{"compound": "HfSe3", "space_group": "P21/m", "system": "F on Se's site, site 2e at 0.74 0.25 0.45", "method": "r2SCAN+rVV10 with HSE06 band edges", "transition level above valence band (+1/0) [eV]": 0.90, "transition level below conduction band (+1/0) [eV]": 0.04}
{"compound": "GeSb4Se7", "space_group": "P-3m1", "system": "Se monovacancy, 2d position, fractional coordinates 1/3, 2/3, 0.65", "method": "r2SCAN+rVV10 with HSE06 band edges", "remark": "further charges may be stable", "transition level above valence band (+2/0) [eV]": 0.25, "transition level below conduction band (+2/0) [eV]": 0.14}
{"compound": "β-gallia", "space_group": "C2/m", "system": "complex formed by substitutional Be on the Ga site and substitutional N on the O site", "method": "PBE0", "transition level above valence band (-1/-2) [eV]": 3.72}
{"compound": "MgGeSb2", "space_group": "I-42d", "system": "Ge monovacancy", "method": "r2SCAN+rVV10 with HSE06 band edges", "remark": "further charges may be stable", "transition level above valence band (0/-2) [eV]": 0.65, "transition level below conduction band (0/-2) [eV]": 0.35}
{"compound": "wurtzite aluminium nitride", "system": "complex formed by substitutional Mg on the Al site and an Al monovacancy", "method": "HSE", "remark": "Mg_Al–v_Al(+2) can rearrange into a lower defect; the host may rearrange around Mg_Al–v_Al(+2); Mg_Al–v_Al can rearrange into a lower defect", "transition level above valence band (+2/0) [eV]": 0.36, "transition level below conduction band (+2/0) [eV]": 5.24}
{"compound": "tetragonal strontium hafnium oxide", "space_group": "I4/mcm", "system": "native O interstitial", "method": "r2SCAN with HSE06 band edges", "remark": "further charges may be stable; The perfect crystal gains by a distortion that a defect or a carrier set off in another calculation, so it is probably unstable at 0 K, and these numbers are for the undistorted form", "transition level above valence band (0/-2) [eV]": 2.48, "transition level below conduction band (0/-2) [eV]": 3.24}
{"compound": "zinc-blende ZnSe", "space_group": "F-43m", "system": "Se monovacancy", "method": "HSE", "transition level above valence band (+2/0) [eV]": 1.41, "transition level below conduction band (+2/0) [eV]": 1.01}
{"compound": "Cu2O3 (copper sesquioxide)", "space_group": "Fdd2", "system": "substitutional F on the O site, site 8a: 0 0 0.08", "method": "HSE", "remark": "further charges may be stable", "transition level above valence band (+1/0) [eV]": 0.67, "transition level below conduction band (+1/0) [eV]": 0.88}
{"compound": "HfS2 (hafnium(IV) sulfide)", "space_group": "Fd-3m", "system": "substitutional P on the S site", "method": "HSE", "transition level above valence band (+3/-1) [eV]": 0.85, "transition level below conduction band (+3/-1) [eV]": 0.58}
{"compound": "Ca2TiSnSi2O10", "space_group": "P-1", "system": "substitutional La on the Ca site", "method": "r2SCAN with HSE06 band edges", "remark": "further charges may be stable", "transition level above valence band (+1/0) [eV]": 3.79, "transition level below conduction band (+1/0) [eV]": 1.26}
{"compound": "RbKS", "space_group": "Pnma", "system": "interstitial Rb", "method": "HSE", "transition level above valence band (+1/0) [eV]": 3.33, "transition level below conduction band (+1/0) [eV]": 0.07}
{"compound": "scandium tungsten oxide (Sc2WO6)", "space_group": "P42/mnm", "system": "substitutional C on the O site, on the 8j site with fractional coordinates 0.31, 0.31, 0.35", "method": "r2SCAN with HSE06 band edges", "remark": "further charges may be stable", "transition level above valence band (+4/+3) [eV]": 2.35, "transition level below conduction band (+4/+3) [eV]": 1.58}
{"compound": "wurtzite BeTe", "space_group": "P63mc", "system": "interstitial Be", "method": "r2SCAN with HSE06 band edges", "transition level above valence band (-1/-2) [eV]": 2.70, "transition level below conduction band (-1/-2) [eV]": 0.21, "transition level above valence band (-2/-3) [eV]": 2.91, "transition level below conduction band (-2/-3) [eV]": 0.01}
{"compound": "sodium barium palladium hydride (NaBaPdH3)", "space_group": "P63/mmc", "system": "Na monovacancy", "method": "HSE", "remark": "further charges may be stable", "transition level above valence band (+1/-1) [eV]": 0.60, "transition level below conduction band (+1/-1) [eV]": 1.74}
{"compound": "silver mercury tin sulfide (Ag2HgSnS4)", "space_group": "I-42m", "system": "S monovacancy", "method": "r2SCAN+rVV10 with HSE06 band edges", "remark": "further charges may be stable", "transition level above valence band (+2/0) [eV]": 0.29, "transition level below conduction band (+2/0) [eV]": 0.67}
{"compound": "Ruddlesden–Popper Ba3Sn2O7", "system": "Sn-on-Ba antisite defect, Wyckoff position 4e at (0, 0, 0.19)", "method": "DD-RSH-CAM", "remark": "further charges may be stable", "transition level above valence band (+2/0) [eV]": 2.87, "transition level below conduction band (+2/0) [eV]": 1.97}
{"compound": "HfO2", "space_group": "Pca21", "system": "interstitial Li", "method": "r2SCAN with HSE06 band edges", "remark": "further charges may be stable", "transition level above valence band (+1/0) [eV]": 5.19, "transition level below conduction band (+1/0) [eV]": 0.89}
{"compound": "GaGeO3", "space_group": "P-31m", "system": "substitutional Cl on the O site", "method": "DD-RSH-CAM", "remark": "further charges may be stable", "transition level above valence band (+1/-1) [eV]": 4.64, "transition level below conduction band (+1/-1) [eV]": 0.82}
{"compound": "B-Ta2O5", "space_group": "C2/c", "system": "B on Ta's site", "method": "r2SCAN with HSE06 band edges", "transition level above valence band (+4/+3) [eV]": 0.19, "transition level below conduction band (+4/+3) [eV]": 4.50, "transition level above valence band (+3/+2) [eV]": 1.12, "transition level below conduction band (+3/+2) [eV]": 3.57, "transition level above valence band (+2/+1) [eV]": 1.15, "transition level below conduction band (+2/+1) [eV]": 3.54}
{"compound": "CuPN2", "space_group": "I-42d", "system": "Ca on Cu's site", "method": "r2SCAN with HSE06 band edges", "transition level above valence band (+1/0) [eV]": 3.23, "transition level below conduction band (+1/0) [eV]": 0.05}
{"compound": "cubic scandium(III) oxide", "space_group": "Ia-3", "system": "complex formed by substitutional F on the O site and substitutional Zr on the Sc site", "method": "HSE", "transition level above valence band (+2/+1) [eV]": 4.72, "transition level below conduction band (+2/+1) [eV]": 0.98, "transition level above valence band (+1/0) [eV]": 4.78, "transition level below conduction band (+1/0) [eV]": 0.91, "transition level above valence band (0/-1) [eV]": 5.50, "transition level below conduction band (0/-1) [eV]": 0.20}
{"compound": "Ag2HfF6", "space_group": "P-62m", "system": "F vacancy, site 3g at 0.66 0 0.5", "method": "r2SCAN with HSE06 band edges", "transition level above valence band (+1/-1) [eV]": 3.56, "transition level below conduction band (+1/-1) [eV]": 1.01}
{"compound": "HfZrO4 (hafnium zirconate)", "space_group": "Pc", "system": "H interstitial, ordered alloy", "method": "HSE", "transition level above valence band (+1/-1) [eV]": 4.01, "transition level below conduction band (+1/-1) [eV]": 1.57}
{"compound": "alpha-potassium hydrogen fluoride", "space_group": "I4/mcm", "system": "K monovacancy", "method": "r2SCAN with HSE06 band edges", "remark": "further charges may be stable", "transition level above valence band (0/-1) [eV]": 3.03, "transition level below conduction band (0/-1) [eV]": 6.37}
{"compound": "SrZn2(AsO4)2", "space_group": "P21/c", "system": "Sr vacancy", "method": "r2SCAN with HSE06 band edges", "remark": "further charges may be stable", "transition level above valence band (+2/0) [eV]": 0.72, "transition level below conduction band (+2/0) [eV]": 4.36, "transition level above valence band (-1/-2) [eV]": 2.19, "transition level below conduction band (-1/-2) [eV]": 2.89}
{"compound": "luzonite-type InGa3P4", "space_group": "P-43m", "system": "P monovacancy", "method": "DD-RSH-CAM", "remark": "further charges may be stable", "transition level above valence band (-1/-3) [eV]": 1.85, "transition level below conduction band (-1/-3) [eV]": 0.30}
{"compound": "amorphous Al2SiO5", "system": "holes trapped by the film itself, mean over sites", "method": "HSE", "remark": "this method failed its lab check; a learned potential made the glass; HSE06 spreads holes too much in silica", "transition level above valence band (+2/+1) [eV]": 0.20, "transition level below conduction band (+2/+1) [eV]": 5.53, "transition level above valence band (+1/0) [eV]": 0.53, "transition level below conduction band (+1/0) [eV]": 5.20, "transition level above valence band (+2/0) [eV]": 0.37, "transition level below conduction band (+2/0) [eV]": 5.37}
{"compound": "alpha-calcium difluoride", "system": "complex formed by substitutional La on the Ca site and substitutional La on the Ca site", "method": "r²SCAN", "remark": "the host may rearrange around La_Ca–La_Ca(-1); the host may rearrange around La_Ca–La_Ca(-2)", "transition level above valence band (-1/-2) [eV]": 8.28}
{"compound": "magnesium zinc sulfide (MgZn3S4)", "space_group": "P-43m", "system": "substitutional F on the S site", "method": "HSE", "transition level above valence band (+1/-1) [eV]": 2.86, "transition level below conduction band (+1/-1) [eV]": 0.71}
{"compound": "ZnGa3ON3", "space_group": "P1", "system": "substitutional Mn on the Zn site, site 1a: 0.49 0.5 0.5", "method": "r2SCAN with HSE06 band edges", "transition level above valence band (+2/+1) [eV]": 0.67, "transition level below conduction band (+2/+1) [eV]": 1.94, "transition level above valence band (+1/0) [eV]": 1.38, "transition level below conduction band (+1/0) [eV]": 1.23}
{"compound": "tetragonal PbTiO3", "space_group": "P4mm", "system": "interstitial Fe", "method": "HSE", "remark": "further charges may be stable", "transition level above valence band (+3/+2) [eV]": 1.36, "transition level below conduction band (+3/+2) [eV]": 1.76, "transition level above valence band (+2/+1) [eV]": 2.64, "transition level below conduction band (+2/+1) [eV]": 0.48, "transition level above valence band (+1/0) [eV]": 3.04, "transition level below conduction band (+1/0) [eV]": 0.08}
{"compound": "magnesium aluminum sulfide (Mg2Al2S5)", "space_group": "P-3m1", "system": "Mg-on-Al antisite defect", "method": "r2SCAN+rVV10 with HSE06 band edges", "remark": "further charges may be stable", "transition level above valence band (0/-1) [eV]": 0.75, "transition level below conduction band (0/-1) [eV]": 2.19}